[LDA] Ca3STe2 (space group P-3m1): computed smallest direct gap = 2.099 eV
[r²SCAN] YSi8O (space group R-3m), temperature: 300: lattice thermal conductivity in its best direction at 300 K by the Boltzmann equation in r2SCAN = 40.97 W/(m K), mean lattice thermal conductivity with one isotope of each element at 300 K by the Boltzmann equation in r2SCAN = 33.43 W/(m K), share of the heat-carrying phonons' scattering that is by four-phonon collisions at 300 K by the Boltzmann equation in r2SCAN = 5.3 %, free path beyond which half of the heat is carried at 300 K by the Boltzmann equation in r2SCAN = 68.7 nm, lattice thermal conductivity along a at 300 K by the Boltzmann equation in r2SCAN = 40.97 W/(m K), lattice thermal conductivity along b at 300 K by the Boltzmann equation in r2SCAN = 40.97 W/(m K)